First-principles data

AgCuAl (C2/m) was studied in PET-OMAD-S (machine-learned potential), where its cell volume V (12 atoms) equals 172.0 Å³.
Within r2SCAN, Zn2AgGaSe4 (Amm2) is found to have a conventional cell volume of 387.7 Å³ and a number of atoms in the cell of 16.
Within r²SCAN+rVV10, Sb2TeSe2 (Pnma) is found to have a volume of the conventional unit cell (Z = 4) of 586.6 Å³.
Within PBEsol, Bi (P4/nmm) is found to have a unit cell volume (2 atoms) of 66.63 Å³ and a volume per atom of 33.31 Å³.